First-principles data

Formula	Space group	Method	Wire-grid extinction ratio at 248 nm [dB]	Wire-grid transmittance at 248 nm [%]
Fe3B2 (iron boride)	P4/mbm, No. 127	Meep, on r²SCAN	28.4	45